| crystal | symmetry | system | functional | remark | result |
|---|---|---|---|---|---|
| AlZn₂Au₄Mg | R3̄m, rhombohedral | Si_{Al} center, 1 of 4 replaced | DFT (PBEsol) | - | density of states within about 0.4 eV of the Fermi level 0.263 states/eV per atom |
| Y3Sc2Sb3 | P63/mcm | - | DFT (r2SCAN) | - | formation energy -1.07 eV per atom |
| Li2PtBr6 | P-31m | - | r²SCAN+rVV10 shifted to the HSE06 gap | - | refractive index at 589 nm (across c) 2.39; refractive index at 589 nm (along c) 2.27 |
| InMn₂Zr₃ | P4/mmm, tetragonal | - | DFT (r2SCAN) | - | Neel temperature 853 K; mean field temperature 1060 K; Curie Weiss temperature 957 K; magnon bandwidth 273 meV; fastest magnon speed 21 km/s |
| InPd₆Pa | P4/mmm, tetragonal | - | DFT (r2SCAN) | - | states at the Fermi level 0.14 per eV per atom |
| Tc₆VC | R3̄, rhombohedral | - | DFT (r2SCAN) | - | formation energy 0.00 eV per atom |
| NiPdIn₂ | P4/mmm, tetragonal | - | DFT-LDA | - | volume 15.8 Å³ per atom |
| Zn₇Cu₂Pd₂ | Imm2, orthorhombic | - | DFT (r2SCAN) | - | unscreened plasma energy of free electrons 6.96 eV; least unscreened plasma energy over polarisations 6.42 eV; lowest plasmon 12.84 eV; plasmonic quality −ε1/ε2 at 633 nm 1.0; sunlight absorbed by an opaque piece 26 %; daylight through a 10 nm film 31 % |
| ordered Sn₀.₅Ge₀.₅Se | R3m, rhombohedral | - | r²SCAN+rVV10 shifted to the HSE06 gap | - | refractive index at 589 nm (across c) 4.49; refractive index at 589 nm (along c) 3.79 |
| SnScCuS₄ | Imma, orthorhombic | T = 300 K | DFT (r2SCAN) | - | median free path (heat carriers) 120 nm; median speed (heat carriers) 2.7 km/s; median lifetime (heat carriers) 32 ps |
| C₁₅H₆F₃NO₆S | P1̄, triclinic | - | r²SCAN+rVV10 | - | nearest neighbours (O–S) 1.42 Å |
| TaWRu3Co3 | P4mm | - | SevenNet-0 (machine-learned potential) | - | lowest optical phonon at the zone centre (negative if imaginary) 85.11 cm⁻¹ |
| Rb7NaGe8 | Pa-3 | - | DFT (r2SCAN) | - | energy above hull 0.0 meV/atom; cohesive energy 2.62 eV/atom; density 3.47 g/cm³ |
| ZnRh₉Mo₂ | P4/mmm, tetragonal | - | DFT (r2SCAN) | - | unscreened plasma energy of free electrons 4.96 eV; least unscreened plasma energy over polarisations 3.97 eV; lowest plasmon 9.89 eV; plasmonic quality −ε1/ε2 at 633 nm 0.15; sunlight absorbed by an opaque piece 28 %; daylight through a 10 nm film 6 % |
| SnSc₂MnO₆ | R3, rhombohedral | 119Sn Mössbauer spectrum | DFT (r2SCAN) | - | isomer shift against CaSnO3 or SnO2 (Sn) 0.22 mm/s; quadrupole splitting (Sn) -0.23 mm/s; field gradient Vzz (Sn) 2.76 ×10²¹ V/m²; field gradient's asymmetry (Sn) 0.00 |
| PbF₂(111)/InP(111)B, lattice match 2 | - | - | r²SCAN+rVV10 | - | work of separation 0.497 J/m²; shortest distance across 2.26 Å; interface dipole -0.445 eV |
| Co₇₉P₂₁ glass | - | - | DFT (r2SCAN) | a learned potential made the glass | harmonic heat capacity (100 K) 0.237 J/(g K); harmonic heat capacity (150 K) 0.327 J/(g K); harmonic heat capacity (200 K) 0.377 J/(g K); harmonic heat capacity (250 K) 0.406 J/(g K); harmonic heat capacity (300 K) 0.423 J/(g K); harmonic heat capacity (400 K) 0.442 J/(g K) |
| quartz (silica) | P3₂21, trigonal | B_{Si}-N_{O} pair | hybrid DFT (HSE06) | B_Si–N_O(+3) may not be converged; the host may rearrange around B_Si–N_O(+3) | net spin moment (charge +3) 1 μB |
| IrTa | Cmmm, orthorhombic | constrained to the VIr lattice | HSE12s | - | lowest optical phonon at the zone centre (negative if imaginary) 126.8 cm⁻¹ |
| Ga₃RuEr | Pm3̄m, cubic | - | DFT (r2SCAN) | - | volume 17.0 Å³ per atom |
| Tl2InAt3 | Immm | - | r²SCAN+rVV10 | - | nearest neighbours (In–At) 3.49 Å; nearest neighbours (Tl–At) 3.52 Å |
| ordered Ba₀.₅Sr₀.₅AuSi | P6̄m2, hexagonal | m/n superlattice, m = 3, n = 3 | SevenNet-l3i5 (machine-learned potential) | - | volume 26.5 Å³ per atom |
| ZnCaPF | P4/nmm, tetragonal | T = 600 K | DFT (r2SCAN) | - | lattice thermal conductivity within one 100 nm grain (a) 2.5 W/(m K); lattice thermal conductivity within one 100 nm grain (b) 2.5 W/(m K); lattice thermal conductivity within one 100 nm grain (c) 1.1 W/(m K) |
| AuPt₄Se₈ | F4̄3m, cubic | - | DFT (r2SCAN) | - | absorption of a small sphere in water (400 to 700 nm) 12 μm²/μm³; absorption of a small sphere in water (700 to 1350 nm) 3.6 μm²/μm³ |
| TmOI (thulium oxyiodide) | P4/nmm, tetragonal | T = 600 K | r²SCAN+rVV10 | - | lattice thermal conductivity (a) 4.1 W/(m K); lattice thermal conductivity (b) 4.1 W/(m K); lattice thermal conductivity (c) 0.36 W/(m K) |
| Cs2BeCl4 | Pnma | - | r²SCAN+rVV10 | - | elastic constant (C44) 8.6 GPa; elastic constant (C55) 9.6 GPa; elastic constant (C66) 10.2 GPa |
| PtYB₄ | I4/mmm, tetragonal | - | DFT (r2SCAN) | - | formation energy -0.67 eV per atom |
| ScLuLa₂O₆ | P6̄m2, hexagonal | - | DFT (PBEsol) | - | lowest optical phonon at the zone centre (negative if imaginary) 85.89 cm⁻¹; mean electronic relative permittivity 3.895; long-wavelength refractive index (mean over directions) 1.974; birefringence (extraordinary less ordinary index) 0.283 |
| zinc-blende cadmium sulfide | - | Sb_{Cd} center, 1 of 16 replaced | DFT (r2SCAN) | - | lattice constant a 5.929 Å; mean distance from the doped site to its 4 nearest neighbours 2.683 Å; change in volume per atom 2.337 % |
| Y₃Sc₂Al₃O₁₂ garnet | - | - | DFT (r2SCAN) | - | formation energy -3.71 eV per atom |
| Zr2TaGa2 | P4/mbm | - | DFT (r2SCAN) | - | states at the Fermi level 0.69 per eV per atom |
| ordered Sc₀.₅In₀.₅N | P4/nmm, tetragonal | - | r²SCAN+D3(BJ) | doubtful | mean electronic relative permittivity 8.479; long-wavelength refractive index (mean over directions) 2.912 |